First-principles data

compound & space group & functional & computed energy band gap [eV] \\
\hline
VFeO3 & R3c & BEEF-vdW & 0.00 \\
Cu$_2$BeSiTe$_4$ & Pmn2$_1$ & HSE06+D3 & 0.94 \\